Computed values

When SbSeCl in R3m, rhombohedral is calculated with r2SCAN+D3(BJ), the formation energy is -0.60 eV/atom.